Computed values

Crystal	Space group	Functional	Total spin moment [μB per formula unit]
CsLuO2	P63/mmc	r²SCAN	0.00